Calculated properties

Tm11Sb2Te20 (P2/m)
functional: r²SCAN+rVV10
cell volume (33 atoms): 1103 Å³
volume per atom: 33.42 Å³

Ca₂Pd(PO₄)₂ (C2/m)
functional: r2SCAN
conventional cell volume (26 atoms): 341.9 Å³

Hf₃Rh₂PdAl₃ (P6̄2m)
functional: SevenNet-0 (machine-learned potential)
remark: doubtful: it relaxed to a cell whose proportions differ from the given one's by over 8%
unit-cell volume: 153.9 Å³
number of atoms in the cell: 9

MnAlGe (Pnma)
functional: HSEsol
unit-cell volume (12 atoms): 148.5 Å³

CaMn2O4 (Fddd)
functional: HSE06
volume of the conventional unit cell: 664.7 Å³
number of atoms in the cell: 56
volume per atom: 11.87 Å³

WRu₃Al₂ (Cmmm)
functional: r2SCAN
cell volume V (12 atoms): 166.7 Å³

NbSTe (P-6m2)
functional: PBE+D3(BJ)
unit cell volume (Z = 2): 128.1 Å³

In₂AlAs₃ (Imm2)
functional: PET-OMat-S (machine-learned potential)
conventional cell volume: 328.6 Å³
number of atoms in the cell: 12

Ag₅Fe₃Al₂S₁₀ (Pm)
functional: r2SCAN
cell volume V: 419.8 Å³
number of formula units Z: 1

BaCuSnGe₂ (I4mm)
functional: AM05
unit cell volume (Z = 2): 225.6 Å³
volume per atom: 22.56 Å³

SrPbTi2O6 (P4/mmm)
functional: PET-MAD-S 1.6 (machine-learned potential)
unit cell volume (10 atoms): 120.2 Å³
volume per atom: 12.02 Å³

Y3Ge5 (Fdd2)
functional: r2SCAN
cell volume: 1377 Å³
number of atoms in the cell: 64

Li₂Zn₂AsP (P4̄m2)
functional: PET-OMat-S (machine-learned potential)
unit cell volume: 100.9 Å³
number of atoms in the cell: 6

TiMo₄AlC₂ (P6̄m2)
functional: TM
cell volume V: 107.3 Å³
number of atoms in the cell: 8

SrTc₂As₂ (I4/mmm)
functional: r2SCAN
unit-cell volume: 206.0 Å³
number of formula units Z: 2

In₂Te₅(II)
functional: PET-MAD-S 1.6+D3(BJ) (machine-learned potential)
unit-cell volume: 2886 Å³
number of atoms in the cell: 84

UCuAs₂ (P4/nmm)
functional: r2SCAN
unit cell volume: 151.9 Å³
number of formula units Z: 2

Cr₂B (I4/mcm)
functional: LDA
unit-cell volume: 106.6 Å³
number of formula units Z: 4

HgSbAs (P3m1)
functional: PBEsol
cell volume: 74.51 Å³
number of formula units Z: 1

Cd₂ZnGaSi₂As₅S (P1)
functional: HSEsol
unit cell volume (12 atoms): 270.7 Å³

MgFe2O4 (Fd-3m)
functional: PBE
remark: not the ground state
unit-cell volume: 619.4 Å³
number of atoms in the cell: 56
volume per atom: 11.06 Å³

Ti6AuTe2 (P-62m)
functional: SCAN
unit cell volume (Z = 1): 162.8 Å³
volume per atom: 18.09 Å³

SnSi3Ge6 (Cm)
functional: r2SCAN
conventional cell volume (20 atoms): 460.3 Å³

Ni₃FeAl₄ (P4/mmm)
functional: HSE12s
conventional cell volume (8 atoms): 92.34 Å³
volume per atom: 11.54 Å³